Calculated properties

According to WC, Ti3InN (space group Pm-3m) (+2.4% biaxial strain in the (111) plane, other dimensions held) has a calculated band gap Eg of 0.00 eV.
At the HSE06 level, Li2MoTe4 (space group I-42m, no. 121) shows a calculated band gap Eg of 0.64 eV.
According to r²SCAN, Y2CoTi2N5 (space group C2/m, no. 12) has a calculated band gap Eg of 0.45 eV.
According to HISS, VMoPt4 (space group Pmmm, no. 47) (at the lattice parameters of NbMoPt4) has a calculated band gap Eg of 0.00 eV.
At the HSE06 level, RbNS3 (space group R3m, no. 160) (remark: doubtful: it relaxed to a cell whose proportions differ from the given one's by over 8%) shows a calculated band gap Eg of 0.62 eV.
At the HSE06 level, SnV3O8 (space group P1, no. 1) shows a calculated band gap Eg of 2.24 eV.
At the r2SCAN+rVV10 level, Li5InAs2Te (space group I-4m2, no. 119) shows a calculated band gap Eg of 1.33 eV.
According to r²SCAN, Nb14RhPd (space group Cmmm, no. 65) has a calculated band gap Eg of 0.00 eV.
At the HSE06 level, Ba2NiF6 (space group I4/mmm, no. 139) shows a calculated band gap Eg of 6.22 eV.
At the r2SCAN+U level, MgV5O10 (space group P1, no. 1) shows a calculated band gap Eg of 0.63 eV.
At the HSE06 level, willemite-type Zn2GeO4 shows a calculated band gap Eg of 4.07 eV. When Zn2GeO4 (R-3) is measured, the band gap is 4.9 eV (300 K).
According to r²SCAN, CaPtH6 (space group R-3m, no. 166) has a calculated band gap Eg of 2.64 eV.
According to HSE06, BaAuBiSe3 (space group P21/m, no. 11) has a calculated band gap Eg of 1.36 eV.
At the HSE06 level, Ba2Np3S8 (space group C2/m, no. 12) shows a calculated band gap Eg of 2.16 eV.
At the HSE06 level, ordered Na0.625Li0.375Cl (space group R-3m, no. 166) shows a calculated band gap Eg of 6.85 eV.
According to evGW0@r2SCAN, cubic BAs (space group F-43m) (+2% uniaxial strain along [001], other dimensions held) has a calculated band gap Eg of 1.88 eV. In experiments on unstrained BAs (zincblende, F-43m), the band gap is 1.82 eV.